Calculated properties

SevenNet-0 (machine-learned potential) predicts that Sc4TeS2 (space group Cmcm) (+0.5% biaxial strain in the (010) plane) has a strain energy per atom of 0.175 meV per atom and a half-trace of the in-plane stress tensor (compression negative) of 0.272 GPa.
SevenNet-0 (machine-learned potential) gives NiMn7 (space group Pmmm, no. 47) ((001) in-plane biaxial strain of +1.5%) a strain energy per atom of 1.523 meV per atom and a half-trace of the in-plane stress tensor (compression negative) of 1.373 GPa.